{"formula": "monoclinic HfO2", "case": "C–Sn defect pair (C_O–Sn_Hf)", "xc": "DFT (r2SCAN)", "remark": "some electrons of C_O–Sn_Hf(-4) may be the host's own", "metastable (-3/-4) defect level above the top of the valence band [eV]": 4.65}